Computed values

PdSO4 [P4_2/m]
functional: r2SCAN meta-GGA
average Bader volume of Pd: 20.0 Å³
average Bader volume of S: 3.5 Å³
average Bader volume of O: 14.6 Å³

Ba12Sb5P2 [C2/m]
functional: r2SCAN+rVV10
average Bader volume of Ba: 37.9 Å³
average Bader volume of Sb: 69.8 Å³
average Bader volume of P: 45.0 Å³

kermesite (Sb2OS2) [P-1]
functional: r2SCAN+rVV10
average Bader volume of Sb: 21.3 Å³
average Bader volume of O: 13.8 Å³
average Bader volume of S: 27.4 Å³

BaCaNi3 [P3m1]
functional: r2SCAN+rVV10
average Bader volume of Ba: 37.2 Å³
average Bader volume of Ca: 31.9 Å³
average Bader volume of Ni: 17.8 Å³